DFT results

Task: estimate the DFT (r2SCAN) result for ZrCoIn in No. 189.
Answer: unsigned quadrupole coupling constant (QCC) of In 123 MHz and frequency of the uppermost In NQR line 20.3 MHz

Q: What does r2SCAN+rVV10 give for C3H6Cl4CuN2O in No. 14?
A: The unsigned quadrupole coupling constant (QCC) of O is 7.85 MHz and the frequency of the uppermost O NQR line is 2.16 MHz.

Q: What does r2SCAN+rVV10 give for RbLi2Sb in No. 59?
A: The unsigned quadrupole coupling constant (QCC) of Li is 0.256 MHz, the frequency of the uppermost Li NQR line is 0.128 MHz, the EFG Vzz (Sb) is 7.28 ×10²¹ V/m², the asymmetry parameter η of the Sb EFG tensor is 0.47, the unsigned quadrupole coupling constant (QCC) of Sb is 95.6 MHz and the frequency of the uppermost Sb NQR line is 27.6 MHz.

Q: What does DFT (r2SCAN) give for La2ZrPt3Si4 in P-4m2?
A: The unsigned quadrupole coupling constant (QCC) of Zr is 7.73 MHz and the frequency of the uppermost Zr NQR line is 2.32 MHz.

Task: estimate the r2SCAN+U result for perovskite rubidium copper trifluoride in No. 140.
Answer: unsigned quadrupole coupling constant (QCC) of Cu 107 MHz and frequency of the uppermost Cu NQR line 55.3 MHz

Q: What does r2SCAN+rVV10 give for Na3Sr3GaAs4 in No. 186?
A: The unsigned quadrupole coupling constant (QCC) of Sr is 20.0 MHz, the frequency of the uppermost Sr NQR line is 3.06 MHz, the EFG Vzz (Ga) is 3.00 ×10²¹ V/m², the asymmetry parameter η of the Ga EFG tensor is 0.00, the unsigned quadrupole coupling constant (QCC) of Ga is 12.4 MHz and the frequency of the uppermost Ga NQR line is 6.20 MHz.

Task: estimate the r2SCAN+rVV10 result for Rb5O2Cl in No. 140.
Answer: unsigned quadrupole coupling constant (QCC) of Cl 1.49 MHz and frequency of the uppermost Cl NQR line 0.745 MHz

Q: What does DFT (r2SCAN) give for NaYCu2Sb2 in No. 164?
A: The unsigned quadrupole coupling constant (QCC) of Sb is 88.5 MHz and the frequency of the uppermost Sb NQR line is 26.5 MHz.